Simulation summary

According to r2SCAN+rVV10, CsNaSbCl6 in P312 has an energy above the convex hull of 96 meV atom⁻¹, an energy of cohesion of 2.93 eV/atom, a ρ of 2.62 g cm⁻³ and a formation enthalpy with spin-orbit coupling of -1.524 eV/atom.

At the DFT-r2SCAN level, CaAgP in P21/m shows an energy above the convex hull of 7 meV atom⁻¹, an energy of cohesion of 3.65 eV/atom and a ρ of 4.97 g cm⁻³.

At the DFT-r2SCAN level, Ga5P3Te2S in Pmm2 shows an energy above the convex hull of 46 meV atom⁻¹, an energy of cohesion of 3.39 eV/atom, a ρ of 4.66 g cm⁻³ and a formation enthalpy with spin-orbit coupling of -0.488 eV/atom.

At the DFT-r2SCAN level, NdZnAsO in P4/nmm (remark: 4f levels left out) shows an energy above the convex hull of 0.0 meV atom⁻¹ and a ρ of 6.77 g cm⁻³.

According to r2SCAN+rVV10, C30H28S2 in P-1 has an energy above the convex hull of 185 meV atom⁻¹, an energy of cohesion of 5.01 eV/atom and a ρ of 1.32 g cm⁻³.

According to DFT-r2SCAN, CaLaMgTaO6 in Pc has an energy above the convex hull of 0.0 meV atom⁻¹, an energy of cohesion of 6.67 eV/atom, a ρ of 6.47 g cm⁻³ and a formation enthalpy with spin-orbit coupling of -3.401 eV/atom.

At the r2SCAN+rVV10 level, Ba5Sb2OSe in P4/mmm shows an energy above the convex hull of 51 meV atom⁻¹, an energy of cohesion of 4.37 eV/atom, a ρ of 5.15 g cm⁻³ and a formation enthalpy with spin-orbit coupling of -1.893 eV/atom.

According to DFT-r2SCAN, AgScMo2O8 in P-3m1 has an energy above the convex hull of 24 meV atom⁻¹, an energy of cohesion of 5.66 eV/atom and a ρ of 4.20 g cm⁻³.

According to DFT-r2SCAN, RbNaCu2F8 in I-4 has an energy above the convex hull of 79 meV atom⁻¹, an energy of cohesion of 3.49 eV/atom and a ρ of 3.96 g cm⁻³.

According to r2SCAN+rVV10, Cs3Li2SnI9 in P-3m1 has an energy above the convex hull of 41 meV atom⁻¹, an energy of cohesion of 2.69 eV/atom, a ρ of 4.51 g cm⁻³ and a formation enthalpy with spin-orbit coupling of -1.204 eV/atom.

According to r2SCAN+rVV10, Sr8AsP3Cl4 in R-3m has an energy above the convex hull of 16 meV atom⁻¹, an energy of cohesion of 4.14 eV/atom and a ρ of 3.52 g cm⁻³.

At the r2SCAN+rVV10 level, KCeAuSe3 in Cmcm shows an energy above the convex hull of 3 meV atom⁻¹, an energy of cohesion of 4.24 eV/atom, a ρ of 6.29 g cm⁻³ and a formation enthalpy with spin-orbit coupling of -1.382 eV/atom.

According to r2SCAN+rVV10, CsLaSe4 in P4/nbm has an energy above the convex hull of 11 meV atom⁻¹, an energy of cohesion of 4.08 eV/atom and a ρ of 5.17 g cm⁻³.

According to DFT-r2SCAN, Ba5O(PO4)3 in P63/m has an energy above the convex hull of 47 meV atom⁻¹, an energy of cohesion of 5.76 eV/atom and a ρ of 4.65 g cm⁻³.

At the r2SCAN+U+rVV10 level, RbKCo2Cl8 in P-1 shows an energy above the convex hull of 84 meV atom⁻¹ and a ρ of 2.55 g cm⁻³.

At the r2SCAN+rVV10 level, FrCdCmTe3 in Cmcm shows an energy above the convex hull of 0.0 meV atom⁻¹, a ρ of 6.93 g cm⁻³, a net magnetisation of 0.00 μB per formula unit and a formation enthalpy with spin-orbit coupling of -1.219 eV/atom.

At the r2SCAN+U+rVV10 level, Rb3Hg2NiCl9 in P-3m1 shows an energy above the convex hull of 45 meV atom⁻¹, a ρ of 4.31 g cm⁻³ and a formation enthalpy with spin-orbit coupling of -1.411 eV/atom.

According to r2SCAN+U, CaFeF5 in P21/c has an energy above the convex hull of 15 meV atom⁻¹ and a ρ of 3.19 g cm⁻³. In experiments on CaFeF5 (P21/c), the density is 3.22 g/cm³.

At the DFT-r2SCAN level, natroxalate (Na2C2O4) shows an energy above the convex hull of 22 meV atom⁻¹, an energy of cohesion of 5.24 eV/atom and a ρ of 2.39 g cm⁻³.

According to DFT-r2SCAN, Ca2Mg2As3 in C2/m has an energy above the convex hull of 45 meV atom⁻¹, an energy of cohesion of 3.45 eV/atom and a ρ of 3.54 g cm⁻³.

According to r2SCAN+rVV10, Na3BaCa2BiSb2 in Amm2 has an energy above the convex hull of 13 meV atom⁻¹, an energy of cohesion of 2.97 eV/atom, a ρ of 4.40 g cm⁻³ and a formation enthalpy with spin-orbit coupling of -0.943 eV/atom.

At the DFT-r2SCAN level, RbLi7Si2O8 in C2/m shows an energy above the convex hull of 0.0 meV atom⁻¹, an energy of cohesion of 4.95 eV/atom and a ρ of 2.77 g cm⁻³.

According to DFT-r2SCAN, Ag2SnGeS4 in Pmn21 has an energy above the convex hull of 11 meV atom⁻¹, an energy of cohesion of 3.42 eV/atom, a ρ of 4.75 g cm⁻³ and a formation enthalpy with spin-orbit coupling of -0.332 eV/atom.

According to r2SCAN+rVV10, Cs2RbBr3 in P-3m1 has an energy above the convex hull of 32 meV atom⁻¹, an energy of cohesion of 3.14 eV/atom and a ρ of 3.66 g cm⁻³.